{"compound": "Hf2ZrNi4Sb4", "space_group": "I-42m, No. 121", "system": "holes", "method": "r2SCAN + SOC", "remark": "The undoped crystal's own electrons and holes change the coefficient by 10 μV/K or more up to 10¹⁸ per cm³ at 600 K and up to 10¹⁹ at 900 K, and the second set's often at heavier doping and lower temperature too. Those values, of which some even have their sign reversed, hang on the gap, and on giving electrons and holes the same relaxation time. HSE06 gives these bands a gap of 0.87 eV", "900 K Seebeck coefficient when doped to 1e+18 carriers per cubic centimeter [μV K⁻¹]": -37, "900 K Seebeck coefficient when doped to 1e+19 carriers per cubic centimeter [μV K⁻¹]": 400, "900 K Seebeck coefficient when doped to 1e+20 carriers per cubic centimeter [μV K⁻¹]": 371, "900 K Seebeck coefficient when doped to 1e+21 carriers per cubic centimeter [μV K⁻¹]": 182}
{"compound": "La2HfN2S2", "space_group": "I4/mmm, No. 139", "system": "holes", "method": "HSE06 + SOC", "900 K Seebeck coefficient when doped to 1e+18 carriers per cubic centimeter [μV K⁻¹]": 582, "900 K Seebeck coefficient when doped to 1e+19 carriers per cubic centimeter [μV K⁻¹]": 385, "900 K Seebeck coefficient when doped to 1e+20 carriers per cubic centimeter [μV K⁻¹]": 196, "900 K Seebeck coefficient when doped to 1e+21 carriers per cubic centimeter [μV K⁻¹]": 78}